compound, space group, functional, distance to the convex hull [meV per atom], atomisation energy per atom [eV/atom], D(EF) [per eV per atom], γ_band [mJ/(mol K²)], D_calc [g/cc]
Ag4SF4, C2/m, r2SCAN meta-GGA, 65, 3.00, 0.44, 9.36, 6.21
ScMg3Pd2, Fd-3m, r2SCAN meta-GGA, 0.0, 3.48, 0.66, 9.36, 4.82